Computed values

RuAsP (No. 31); DFT-r2SCAN; electronic contribution to the dielectric constant 18.72; frequency of the softest optical mode at the Brillouin-zone center 139 cm^-1; highest zone-centre vibrational frequency including the LO shift 466 cm^-1